Simulation summary

r2SCAN meta-GGA predicts that PtCo3Sc4 (No. 166) has a density of states at the Fermi level with spin-orbit coupling of 0.34 per eV per atom and a SOC-corrected cohesive energy of 4.97 eV/atom. r2SCAN meta-GGA gives WMnRuAl (F-43m) a density of states at the Fermi level with spin-orbit coupling of 0.14 per eV per atom and a SOC-corrected cohesive energy of 5.39 eV/atom. r2SCAN meta-GGA predicts that Ga3Pt4MgCa2 (No. 115) has a density of states at the Fermi level with spin-orbit coupling of 0.37 per eV per atom. r2SCAN meta-GGA predicts that PuCa4H10 (No. 166) has a density of states at the Fermi level with spin-orbit coupling of 0.09 per eV per atom. r2SCAN+rVV10 gives Sr3Bi5 (Fdd2) a density of states at the Fermi level with spin-orbit coupling of 0.47 per eV per atom. r2SCAN+rVV10 gives Po2Se (No. 186) a density of states at the Fermi level with spin-orbit coupling of 0.19 per eV per atom. r2SCAN meta-GGA gives Ga3CuPt4Ca2 (No. 115) a density of states at the Fermi level with spin-orbit coupling of 0.38 per eV per atom. r2SCAN meta-GGA predicts that InAu2Sc3 (No. 164) has a density of states at the Fermi level with spin-orbit coupling of 0.55 per eV per atom. r2SCAN meta-GGA predicts that CoMn3Ta4 (No. 47) has a density of states at the Fermi level with spin-orbit coupling of 0.28 per eV per atom and a SOC-corrected cohesive energy of 5.70 eV/atom. r2SCAN meta-GGA gives SnPtTb (No. 62) a density of states at the Fermi level with spin-orbit coupling of 0.47 per eV per atom. r2SCAN meta-GGA gives Sc4AlSnN (Cmcm) a density of states at the Fermi level with spin-orbit coupling of 0.08 per eV per atom. r2SCAN meta-GGA predicts that AlMn6Ta5 (No. 71) has a density of states at the Fermi level with spin-orbit coupling of 0.62 per eV per atom and a SOC-corrected cohesive energy of 5.17 eV/atom.